We ran r²SCAN shifted to the HSE06 gap on IrSrSbO₆ (space group P3̄1c, #163) and found that its theoretical onset above band gap is 0.13 eV, its onset of direct absorption at 10 per μm is 1.52 eV and its efficiency of an ideal solar cell 0.5 μm thick by direct absorption is 26.1 %.
When Rb3TlO2 (space group Pmmn) is calculated with r²SCAN+rVV10 shifted to the HSE06 gap, the theoretical onset above band gap is 0.08 eV, the onset of direct absorption at 10 per μm is 1.76 eV and the efficiency of an ideal solar cell 0.5 μm thick by direct absorption is 26.0 %.
We ran r²SCAN+rVV10 shifted to the HSE06 gap on C₈H₈Ag₂N₄O₅S (space group P1̄, #2) and found that its theoretical onset above band gap is 0.00 eV, its direct absorption at 589 nm is 0.00 per μm and its efficiency of an ideal solar cell 0.5 μm thick by direct absorption is 12.6 %.
When Sn₂Ca₂S₅ (space group Cmc2₁, #36) is calculated with r²SCAN+rVV10 shifted to the HSE06 gap, the theoretical onset above band gap is 0.15 eV, the onset of direct absorption at 10 per μm is 3.18 eV, the direct absorption at 589 nm is 2.2 per μm and the efficiency of an ideal solar cell 0.5 μm thick by direct absorption is 20.6 %.
When Ca3SiO (space group Pnma) is calculated with r²SCAN shifted to the HSE06 gap, the theoretical onset above band gap is 0.01 eV, the onset of direct absorption at 10 per μm is 1.21 eV, the direct absorption at 589 nm is 24 per μm and the efficiency of an ideal solar cell 0.5 μm thick by direct absorption is 19.3 %.
When BaSe₃ (space group Pc, #7) is calculated with r²SCAN+rVV10 shifted to the HSE06 gap, the theoretical onset above band gap is 0.04 eV, the onset of direct absorption at 10 per μm is 2.22 eV, the direct absorption at 589 nm is 7.6 per μm and the efficiency of an ideal solar cell 0.5 μm thick by direct absorption is 30.2 %.
When AcAlIrO6 (space group P312) is calculated with r²SCAN shifted to the HSE06 gap, the theoretical onset above band gap is 0.03 eV, the onset of direct absorption at 10 per μm is 2.24 eV, the direct absorption at 589 nm is 7.1 per μm and the efficiency of an ideal solar cell 0.5 μm thick by direct absorption is 23.3 %.
When VAlMg₃₀O₃₂ (space group P4/mmm, #123) is calculated with r²SCAN+U shifted to the HSE06 gap, the theoretical onset above band gap is 0.14 eV, the onset of direct absorption at 10 per μm is 0.94 eV, the direct absorption at 589 nm is 1.5 per μm and the efficiency of an ideal solar cell 0.5 μm thick by direct absorption is 19.1 %.
We ran r²SCAN+rVV10 shifted to the HSE06 gap on Sr₄PCl₅ (space group Immm, #71) and found that its theoretical onset above band gap is 0.02 eV, its onset of direct absorption at 10 per μm is 3.72 eV, its direct absorption at 589 nm is 0.00 per μm and its efficiency of an ideal solar cell 0.5 μm thick by direct absorption is 8.5 %.
We ran r²SCAN+rVV10 shifted to the HSE06 gap on FrCuPuSe3 (space group Cmcm) and found that its theoretical onset above band gap is 0.32 eV, its onset of direct absorption at 10 per μm is 1.52 eV, its direct absorption at 589 nm is 26 per μm and its efficiency of an ideal solar cell 0.5 μm thick by direct absorption is 22.6 %.
We ran r²SCAN shifted to the HSE06 gap with spin–orbit coupling on Pt₂BiLiO₄ (space group P4/nmm, #129) and found that its theoretical onset above band gap is 0.64 eV, its onset of direct absorption at 10 per μm is 2.10 eV, its direct absorption at 589 nm is 10 per μm and its efficiency of an ideal solar cell 0.5 μm thick by direct absorption is 14.9 %.
We ran r²SCAN+rVV10 shifted to the HSE06 gap on PuBr₄ (space group C2/m, #12) and found that its theoretical onset above band gap is 0.28 eV, its onset of direct absorption at 10 per μm is 1.83 eV, its direct absorption at 589 nm is 15 per μm and its efficiency of an ideal solar cell 0.5 μm thick by direct absorption is 24.5 %.